Task: estimate the r2SCAN+rVV10 result for α-Ga(100)/cubic Ni₃Ge(111).
Answer: work of separation per unit area 2.71 J/m2, d_min (film–substrate) 2.38 Å and CPD -0.60 eV

Q: What does r2SCAN+rVV10 give for Fm-3m NiSi2(111) on P41212 TeO2(110) (remark: this method failed a lab check: work of separation)?
A: The work of separation per unit area is 0.85 J/m2.

Q: What does r2SCAN+rVV10 give for orthorhombic YSi(001)/cementite-type Cr₃C(001)?
A: The work of separation per unit area is 3.52 J/m2, the d_min (film–substrate) is 2.27 Å and the CPD is -1.17 eV.

Task: estimate the r2SCAN+rVV10 result for orthorhombic HfGeTe₄(010)/cubic MgAl₂O₄(110).
Answer: work of separation per unit area 0.451 J/m2, d_min (film–substrate) 2.30 Å and interface dipole 0.0918 eV

Q: What does r2SCAN+rVV10 give for P4/nmm ThOS(001) on P21/m HfSe3(001)?
A: The work of separation per unit area is 0.29 J/m2, the d_min (film–substrate) is 3.40 Å and the interface dipole is 0.26 eV.

Task: estimate the r2SCAN+rVV10 result for TiSi2-type RuAl₂(001)/rhombohedral Bi₂Se₃(0001).
Answer: work of separation per unit area 0.90 J/m2 and d_min (film–substrate) 2.54 Å

Q: What does r2SCAN+rVV10 give for cubic LaRu₂(100)/cubic CaO(100) (remark: this method failed a lab check: work of separation)?
A: The work of separation per unit area is 1.14 J/m2.

Q: What does r2SCAN+rVV10 give for wurtz-stannite Cu₂ZnSiS₄(010)/monoclinic Nb₂O₅(001)?
A: The work of separation per unit area is 0.52 J/m2, the d_min (film–substrate) is 2.00 Å and the interface dipole is -0.16 eV.

Task: estimate the r2SCAN+rVV10 result for tetragonal ZnSiAs₂(101)/tetragonal CuInS₂(101), lattice match 2.
Answer: work of separation per unit interface area 0.87 J/m2, closest approach of atoms across the junction 2.32 Å and interface dipole -0.29 eV

Q: What does r2SCAN+rVV10 give for D022 NbGa₃(001)/hexagonal Mg(0001)?
A: The work of separation per unit area is 2.04 J/m2, the d_min (film–substrate) is 2.72 Å and the CPD is 0.569 eV.

Q: What does r2SCAN+rVV10 give for Ag(001) on top of ScB₂(101̄1)?
A: The interface separation energy is 2.22 J/m2, the work of adhesion (lesser of the work of separation and twice the metal surface energy) is 2.22 J/m2, the contact angle θ is 44 degrees and the interfacial spacing d is 2.07 Å.

Task: estimate the r2SCAN+rVV10 result for I-4 Zr3Te(110) on Fm-3m SrF2(110) (remark: this method failed a lab check: work of separation).
Answer: work of separation per unit area 1.07 J/m2

Q: What does r2SCAN+rVV10 give for hexagonal Ti₂AlC(0001)/cubic CdS(110), lattice match 3 (remark: this method failed a lab check: work of separation)?
A: The work of separation per unit area is 2.79 J/m2.

Task: estimate the r2SCAN+rVV10 result for cubic Ir₃Ge₇(100)/anti-ThCr2Si2-type Gd₂BiO₂(001).
Answer: work of separation per unit area 2.73 J/m2, d_min (film–substrate) 3.10 Å and CPD 0.650 eV

Q: What does r2SCAN+rVV10 give for cubic RuAl(110)/B2 ErMg(110), lattice match 2?
A: The work of separation per unit area is 3.56 J/m2, the d_min (film–substrate) is 2.70 Å and the CPD is 0.944 eV.

Task: estimate the r2SCAN+rVV10 result for Pt(001) on V2C(110) (ζ-Fe2N structure) (remark: this method failed its lab check).
Answer: interface separation energy 5.62 J/m2, work of adhesion (lesser of the work of separation and twice the metal surface energy) 5.00 J/m2 and contact angle θ 0 degrees

Task: estimate the r2SCAN+rVV10 result for monoclinic TaSb₂(101̄)/tetragonal Sr₄As₂O(001) (remark: this method failed a lab check: work of separation).
Answer: work of separation per unit area 0.84 J/m2

Task: estimate the r2SCAN+rVV10 result for TiN(001) on top of PdSi(011).
Answer: interface separation energy 1.64 J/m2, work of adhesion (lesser of the work of separation and twice the metal surface energy) 1.64 J/m2, contact angle θ 95 degrees and interfacial spacing d 1.97 Å

Task: estimate the r2SCAN+rVV10 result for rock-salt MgO(100)/tetragonal Cu₂CdSiTe₄(001).
Answer: work of separation per unit area 0.552 J/m2, d_min (film–substrate) 2.01 Å and interface dipole -1.14 eV

Task: estimate the r2SCAN+rVV10 result for cubic NaCl(100)/cubic AgBr(100).
Answer: work of separation per unit area 0.566 J/m2, d_min (film–substrate) 2.82 Å and interface dipole -0.753 eV

Task: estimate the r2SCAN+rVV10 result for Cm ScAl3N4(010) [wurtzite (11-20)] on I-42m NiSi3P4(101).
Answer: work of separation per unit area 1.54 J/m2, d_min (film–substrate) 1.77 Å and interface dipole -2.12 eV

Task: estimate the r2SCAN+rVV10 result for Ag(001) on Cu2O(111) (cuprite structure) (remark: this method failed a lab check: a work of adhesion's change between two substrates).
Answer: interface separation energy 1.64 J/m2, work of adhesion (lesser of the work of separation and twice the metal surface energy) 1.64 J/m2 and contact angle θ 75 degrees

Task: estimate the r2SCAN+rVV10 result for body-centered tetragonal In(101)/TaN(101̄0) (P6̄m2), lattice match 3.
Answer: work of separation per unit area 1.17 J/m2, d_min (film–substrate) 2.35 Å and CPD -1.46 eV

Q: What does r2SCAN+rVV10 give for fcc Pt(110)/perovskite LaRhO₃(001), lattice match 3 (remark: this method failed a lab check: work of separation)?
A: The work of separation per unit area is 2.50 J/m2.

Task: estimate the r2SCAN+rVV10 result for fcc Pt(110)/orthorhombic ScAlN₂(110) [wurtzite (10-10)] (remark: this method failed a lab check: work of separation).
Answer: work of separation per unit area 3.06 J/m2

Task: estimate the r2SCAN+rVV10 result for body-centered tetragonal In(001)/cubic GeTe(100) (remark: this method failed a lab check: work of separation).
Answer: work of separation per unit area 0.632 J/m2

Q: What does r2SCAN+rVV10 give for bcc Na(110)/orthorhombic W₂C(010)?
A: The work of separation per unit area is 1.92 J/m2 and the d_min (film–substrate) is 2.50 Å.

Task: estimate the r2SCAN+rVV10 result for cubic YNiBi(110)/chalcopyrite ZnSnSb₂(110).
Answer: work of separation per unit area 1.80 J/m2, d_min (film–substrate) 2.57 Å and interface dipole -0.599 eV

Task: estimate the r2SCAN+rVV10 result for Sr(001) on Ta2C(01−11) (anti-CdI2 structure).
Answer: interface separation energy 1.58 J/m2, work of adhesion (lesser of the work of separation and twice the metal surface energy) 0.84 J/m2, contact angle θ 0 degrees and interfacial spacing d 2.67 Å

Q: What does r2SCAN+rVV10 give for tetragonal Co₂B(101)/tetragonal AlInAs₂(100) [zincblende (110)] (remark: this method failed a lab check: work of separation)?
A: The work of separation per unit area is 2.37 J/m2.

Task: estimate the r2SCAN+rVV10 result for Al(001) on top of RuO₂(100) (remark: this method failed its lab check).
Answer: interface separation energy 4.76 J/m2, work of adhesion (lesser of the work of separation and twice the metal surface energy) 2.39 J/m2 and contact angle θ 0 degrees

Q: What does r2SCAN+rVV10 give for bcc Mo(110)/tetragonal BaSrTi₂O₆(100) [perovskite (110)] (remark: this method failed a lab check: work of separation)?
A: The work of separation per unit area is 1.89 J/m2.